Computed values

NbC(100) [Fm-3m]/MgCN2(01-12) [R-3m] junction by r²SCAN+rVV10 => shortest interfacial contact distance 2.41 Å, interface dipole potential 0.59 eV
HfNb [P21/m] by r²SCAN => interband contribution to ε_2 at 0.5 eV 122, interband contribution to ε_2 at 0.75 eV 74, interband contribution to ε_2 at 1 eV 52, interband contribution to ε_2 at 1.25 eV 36, interband contribution to ε_2 at 1.5 eV 26, interband contribution to ε_2 at 2 eV 15
MgTaCo2 [Fm-3m] by PET-OMat-S (machine-learned potential) (remark: without LO-TO splitting) => highest Γ-point phonon frequency 336 1/cm
TmTl(110) [Pm-3m]/Sc2Si2O7(110) [C2/m] junction by r²SCAN+rVV10 (remark: this method failed a lab check: work of separation) => W_sep 1.20 J/m2
a-Si26.3Ca14.8O41.8N17.1 by r²SCAN+rVV10 (remark: a learned potential made the glass) => density 2.80 g/cm³
TiCl3 [C2/c] by r²SCAN+U+rVV10 => calculated E_g^dir 1.65 eV
LaCuZn [C2/m] by r²SCAN => mean Bader effective charge Q_B of La 1.30 e, mean Bader effective charge Q_B of Cu -0.77 e, mean Bader effective charge Q_B of Zn -0.53 e
B2 KBr by r²SCAN+rVV10 => per-axis rms displacement of K atoms from equilibrium at 298 K 0.158 Å, per-axis rms displacement of Br atoms from equilibrium at 298 K 0.146 Å
Zn2GaMoO5 [P63/mmc] by r²SCAN+U => highest magnetic moment on any atom 1.81 μ_B, magnetization 0.00 T, energy change from FM to the most stable non-FM ordering -30 meV per magnetic atom
TaV3Cu2 [Amm2] by BEEF-vdW => formation energy from the elements 0.1 eV/atom
amorphous germanium-arsenic-tellurium-selenium (11 at.% Ge, 11 at.% As, 16 at.% Te and 62 at.% Se) by r²SCAN+rVV10 (remark: a learned potential made the glass; this method failed its lab check; its conductivities tend to be low) => AF thermal conductivity at 300 K 0.136 W m-1 K-1, 300 K thermal diffusivity 0.108 mm²/s
Ti4C3N [Pm-3m] by r²SCAN => mean atomic volume 10 Å^3/atom
Cs2SrThSe4 [P2/m] by r²SCAN+rVV10 shifted to the HSE06 gap => calculated E_onset − E_g 0.66 eV, photon energy at which the direct absorption coefficient reaches 10 μm⁻¹ 3.56 eV, direct absorption coefficient at 589 nm 0.00 per μm, ideal solar cell efficiency for a 0.5 μm thick absorber with direct absorption only 3.0 %
Cs2WO4 [C2/m] by r²SCAN => mean atomic volume 23 Å^3/atom
ZnSe0.75Te0.25/InP on InP(110) by HSE06+SOC => ΔE_v (ZnSe0.75Te0.25 relative to InP) -0.062 eV, calculated bandgap of ZnSe0.75Te0.25 1.716 eV, calculated bandgap of InP 1.384 eV
Ag(111)–PtCoO2(11−20) interface by r²SCAN+rVV10 => W_sep 1.81 J/m2, work of adhesion (limited to the metal's work of cohesion) 1.81 J/m2, contact angle (CA) 62 deg, equilibrium interface separation d_eq 2.17 Å
Si(100) covered by Mg3La by r²SCAN with HSE06 band edges (remark: this method failed its lab check) => φ_Bn 0.19 eV, φ_Bp 0.93 eV
BeO2 [Pa-3] by SevenNet-0 (machine-learned potential) (remark: without LO-TO splitting) => highest Γ-point phonon frequency 805 1/cm
VWIrCu [Pmmm] by HSE06 => bulk modulus B_0 275 GPa
Nb6GaGe [Pm-3] by r²SCAN => perceptual lightness L* 80, a* (CIELAB colour) 0.00, b* (CIELAB color) 3, C* (CIELAB color) 3
CuVF6 [P-1] by derived from the RPA on the spins' coupling (on r²SCAN+U's orbitals) => ΔE_RPA = E(FM) − E(lowest antiparallel order) 7 meV per magnetic atom
Ba2FeTaO6 [Fm-3m], (110)-oriented surface, outermost layer a half layer of O, subsurface Ba2FeTaO2 by r²SCAN+U => filled surface-state position with respect to the VB maximum 0.43 eV, mean in-plane tensile surface stress 0.4 N/m
Na2PrErSe4 [P2/m] by r²SCAN+rVV10 => formation energy from the elements -2.0 eV/atom
AgZn2AlS4 [I-42m], (001)-oriented surface, outermost layer a half layer of Zn, subsurface 2 S by r²SCAN => mean in-plane tensile surface stress -0.4 N/m
Ca3NF3 [Pm-3m] by r²SCAN => mean on-site interatomic force constant (IFC) for Ca 137 N/m, mean on-site interatomic force constant (IFC) for N 158 N/m, mean on-site interatomic force constant (IFC) for F 63 N/m
NASICON-type CsHf2(PO4)3, T = 600 K by r²SCAN => lattice thermal conductivity 1.2 W m-1 K-1, κ_L (isotopically pure) 1.2 W m-1 K-1, lattice thermal conductivity including grain-boundary scattering (100 nm grains) 1.1 W m-1 K-1, lattice component of thermal diffusivity 0.51 mm²/s, volumetric specific heat at constant volume 2.44 MJ/(m³ K), anharmonic phonon line width in % of frequency (heat-capacity-weighted average) 5.4
Sc2Co3Ge5 [C2/c] by r²SCAN => n(Sc 3d) per atom summed over filled states 1.9, Sc 3d-band center vs. E_F (occupied states) -2.37 eV, n(Co 3d) per atom summed over filled states 8.0, Co 3d-band center vs. E_F (occupied states) -2.04 eV, n(Ge 4s) per atom summed over filled states 1.4, Ge 4s-band center vs. E_F (occupied states) -9.29 eV
InP(100) covered by ScNi by r²SCAN with HSE06 band edges (remark: this method failed its lab check) => φ_Bn 0.06 eV, φ_Bp 1.28 eV
NiAg3In6 [P3m1], neutral In-site vacancy (next to 5 Ag and 6 In), 30-atom simulation cell, with respect to the elemental phases by PBEsol (remark: doubtful) => E_form 0.5 eV
Zr2W3Si4 [Pnma] by r²SCAN => DOS at the Fermi level (SOC included) 0.47 per eV per atom, atomisation energy per atom including spin-orbit effects 6.40 eV/atom
Ti2Co2Zn [P4/mbm] by r²SCAN => elastic constant C11 217 GPa, elastic constant C12 124 GPa, elastic constant C13 98.8 GPa, elastic constant C33 206 GPa, elastic constant C44 52.9 GPa, elastic constant C66 72.3 GPa
EuRu4Sb12 [Im-3], 99Ru Mössbauer spectrum by r²SCAN => isomer shift at Ru nuclei with respect to a metallic Ru absorber -0.51 mm/s, Ru quadrupole coupling constant 0.46 mm/s, EFG V_zz (Ru) 5.89 ×10²¹ V/m², Ru quadrupolar asymmetry parameter η_Q 0.00